Calculated properties

1. tetragonal CuAlSe2 (space group P42/m): PET-OMat-S+D3(BJ) (machine-learned potential) E − E(I-42d) 133.4 meV/atom